Simulation summary

Within DFT (r2SCAN), alpha-Hf2O(PO4)2 is found to have a m_e* at 2° from the (100) plane normal of 1.1 m₀, an electron effective mass along [010] of 1.3 m₀ and an electron effective mass in a direction tilted 2 degrees from the c axis of 16 m₀.
US2Cl2 [C2/m] was studied in r²SCAN+rVV10, where its m_e* at 13° from [101] equals 6.3 m₀ and its m_e* at 14° from [10−1] equals 20 m₀.
Within r²SCAN+rVV10, Cd3AsI2Cl [Pm] is found to have an electron effective mass along [010] of 0.15 m₀, a m_e* at 2° from [10−1] of 0.18 m₀ and a conduction-band effective mass along the [101] axis of 0.21 m₀.
Within r²SCAN+rVV10, C7H16B9N [Cc] is found to have an electron effective mass along [010] of 9.6 m₀ and an electron effective mass in a direction tilted 7 degrees from the c axis of 11 m₀.
ordered Sr0.5Ca0.5O [I41/amd] was studied in DFT (r2SCAN), where its conduction-band effective mass parallel to the ab plane equals 0.45 m₀ and its m_e*[001] equals 1.1 m₀.
Li7N2H [R-3m] was studied in DFT (r2SCAN), where its conduction-band effective mass parallel to the ab plane equals 0.44 m₀ and its m_e*[001] equals 0.51 m₀.
NaCaNbO4 [Cmcm] was studied in DFT (r2SCAN), where its electron effective mass along [010] equals 0.60 m₀, its electron mass parallel to the a-axis equals 0.65 m₀ and its m_e*[001] equals 0.70 m₀.
Within r²SCAN+U, K2NiRh2O6 [C2/m] is found to have an electron mass parallel to the a-axis of 4.9 m₀ and an electron effective mass along [010] of 7.9 m₀.
TaOCl2 [C2/m] was studied in r²SCAN+rVV10, where its electron effective mass along [010] equals 0.40 m₀, its electron effective mass along a direction 4° from the reciprocal axis c* equals 1.8 m₀ and its electron effective mass along a direction 4° from [100] equals 5.8 m₀.
Within r²SCAN+rVV10, Cs3Sr2Br7 [I4/mmm] is found to have a conduction-band effective mass parallel to the ab plane of 0.38 m₀ and a m_e*[001] of 0.42 m₀.
GeO2 [Ima2] was studied in DFT (r2SCAN), where its electron mass parallel to the a-axis equals 0.46 m₀, its m_e*[001] equals 0.52 m₀ and its electron effective mass along [010] equals 0.60 m₀.
Within r²SCAN+U, CdNiGe2O6 [C2/c] is found to have an electron effective mass along a direction 2° from the reciprocal axis c* of 0.29 m₀, an electron effective mass along a direction 2° from [100] of 0.32 m₀ and an electron effective mass along [010] of 0.33 m₀.
Within r²SCAN+rVV10, C28H18N6O10Zn2 [P-1] is found to have an electron effective mass m* along a direction tilted 15° from the reciprocal axis b* of 1.9 m₀ and an electron effective mass along a direction 9° from [100] of 7.3 m₀.
Within r²SCAN+rVV10, Cs2Bi2NpS6 [C2/m] is found to have an electron mass parallel to the a-axis of 9.9 m₀.
Within r²SCAN+rVV10, KTbS2 [R-3m] is found to have a conduction-band effective mass parallel to the ab plane of 0.49 m₀ and a m_e*[001] of 0.71 m₀.
Within r²SCAN+rVV10, C10H20N2O2 [P-1] is found to have an electron effective mass along a direction 3° from [100] of 8.7 m₀.